Rb3Dy2YS6 [C2/m, no. 12] by HSE06 (remark: 4f levels left out) → computed band gap 3.22 eV
TiNi2Ga2 [P-3m1, no. 164] by r2SCAN → computed band gap 0.00 eV
Tl3Fe2Br8 [P1, no. 1] by r2SCAN+U+rVV10 → computed band gap 1.19 eV
Hf3TcIn2 [P4/mmm, no. 123] by r2SCAN → computed band gap 0.00 eV
ZnSc2Zr [P4/mmm, no. 123] by PBEsol → computed band gap 0.00 eV
Ba2SrAs2 [P-3m1] by HSE12 → computed band gap 1.15 eV
C13H14ClN5 [P-1, no. 2] by HSE06 → computed band gap 3.27 eV
Sc16AuGe11 [P-4, no. 81] by r2SCAN → computed band gap 0.00 eV
HfCoIn5 [P4/mmm] by PBEsol+DMFT → computed band gap 0.00 eV
CaBi2O6 [P-31m, no. 162], ε_biax = +1% in the (0001) plane by DSH → computed band gap 3.77 eV
RhAl3S6 (11-20) [R-3, no. 148], film thickness 12.0 Å by HSE06 → computed band gap 1.62 eV
RaRe2O8 [P-3m1, no. 164] by HSE06 → computed band gap 5.51 eV
Sn4SbAs2 (101) [I-42m, no. 121], film thickness 10.5 Å by HSE06 → computed band gap 0.00 eV
Ru2CoPt4Al [P4/mmm, no. 123] by HSE06 (remark: not the ground state) → computed band gap 0.00 eV
Co3Rh5 [Cmmm, no. 65] by r2SCAN → computed band gap 0.00 eV
Mg2Cd3S3Se2 [R3m] by HSE06 → computed band gap 1.91 eV